Se8S2Cl4 (space group P1); r²SCAN+rVV10; unit cell volume (Z = 1) 395.9 Å³
Cu2Ni4CrSi (space group I4/mmm); DFT (PBE); unit cell volume (Z = 2) 182.9 Å³
Ga2Y6O (space group Fm-3m); MS1; unit cell volume 863.6 Å³; number of formula units Z 4; volume per atom 23.99 Å³
Ti4Li3O9 (space group C2/m); r2SCAN meta-GGA; unit cell volume 315.5 Å³; number of formula units Z 2
full-Heusler Ru2CrAl (space group Fm-3m); r2SCAN meta-GGA; unit cell volume (16 atoms) 209.3 Å³; volume per atom 13.08 Å³
CsTaB2O6 (space group R-3m); r2SCAN meta-GGA; unit cell volume (hexagonal axes, 30 atoms) 429.3 Å³
Hf2SrBaO6 (space group P4/mmm); DFT (PBEsol); unit cell volume 140.4 Å³; number of formula units Z 1
Ta2WTiC2 (space group Pm); DFT (PBEsol); unit cell volume 77.82 Å³; number of formula units Z 1
TaLiF6 (space group Fm-3m); DFT (PBEsol); unit cell volume (Z = 4) 487.0 Å³; volume per atom 15.22 Å³
AuLaO2 (space group Immm); r2SCAN meta-GGA; unit cell volume 299.5 Å³; number of atoms in the cell 16
Cr3Si-type V3As; r2SCAN meta-GGA; unit cell volume 104.2 Å³; number of atoms in the cell 8
Tl3La3S3TeSe2 (space group Cm); r²SCAN0; unit cell volume 766.4 Å³; number of atoms in the cell 24
Mg3BiSb (space group C2/m); DFT (PBE); unit cell volume (20 atoms) 549.3 Å³
NbAu2 (space group P6/mmm); r2SCAN meta-GGA; unit cell volume (3 atoms) 51.70 Å³
Se (space group P3121); r²SCAN+rVV10; unit cell volume 80.57 Å³; number of atoms in the cell 3
Zn3Au2Ni (space group P4/mmm); HSE06 hybrid DFT; unit cell volume (6 atoms) 87.41 Å³